Computed values

At the r2SCAN+rVV10 level, TiBaAs$_2$ (Cmcm) (remark: elastically unstable) shows a stiffness matrix element C$_{44}$ of 12.8 GPa, a stiffness matrix element C$_{55}$ of 34.6 GPa and a stiffness matrix element C$_{66}$ of -18.1 GPa. According to r2SCAN, Ga$_2$CoY (Cmmm) has an E$_f$ of -0.5 eV atom⁻¹. At the r2SCAN level, CoVB (Cmcm) shows an average volume per atom of 10 Å³ per atom. At the r2SCAN+U level, NiRuB$_2$O$_6$ (R$\bar{3}$) (temperature: 300) (remark: without scattering by spins) shows a largest principal value of the r2SCAN+U BTE lattice thermal conductivity tensor at 300 K of 19.86 W/(m·K), a directionally averaged isotopically pure lattice thermal conductivity κ$_{lat}$ at 300 K from the Boltzmann transport equation with r²SCAN+U of 18.58 W/(m·K), a κ$_L$ along a at 300 K (BTE, r2SCAN+U) of 19.86 W/(m·K), a r2SCAN+U phonon thermal conductivity in the b direction at 300 K from the Boltzmann transport equation of 19.86 W/(m·K) and a r²SCAN+U Boltzmann transport lattice thermal conductivity κ$_{lat}$ along [001] at 300 K of 14.61 W/(m·K). According to r2SCAN with spin–orbit coupling, Be$_4$FrAs$_3$ (P4/mmm) has a valence-band spin-orbit splitting Δ$_{SO}$ of 0.39 eV, a spin splitting ΔE$_{VB}$ of 0.00 meV, a k-linear spin-splitting coefficient of the valence band of 0.00 eV Å, a conduction-band spin splitting of 0.00 meV and a conduction band spin splitting parameter α$_c$ of 0.00 eV Å. According to r2SCAN+rVV10, Ca$_2$TeS (P6$_3$/mmc) has a DOS effective mass m$_d$* of the conduction band of 1.2 m_0, a 300 K effective density of conduction-band states N$_C$ of 3.1e+19 cm⁻³, a ΔE to next CB of 0.41 eV, an effective mass of a hole (m*$_h$) of 0.66 m_0, a hole DOS mass m$_{dh}$ of 1.1 m_0 and an effective density of states in the valence band at 300 K of 2.8e+19 cm⁻³. According to Boltzmann equation in PET-MAD, on a structure that the potential relaxed and DFT didn't, Zn3AsP (I41/acd) (temperature: 300) has a mean frequency-normalised phonon linewidth at 300 K from MLIP-based Boltzmann transport of 15.85 %. At the r2SCAN+D3(BJ) level, a substitutional chlorine impurity at the sulfur site (Cl$_{\mathrm{S}}$) in SnTaSSe$_3$ (P3m1) (1 in every 4 substituted) (remark: doubtful: the average over energy may be far from the value at the Fermi level itself, and can even change the other way) shows a density of states within about 0.4 eV of the Fermi energy of 0.279 states/eV per atom.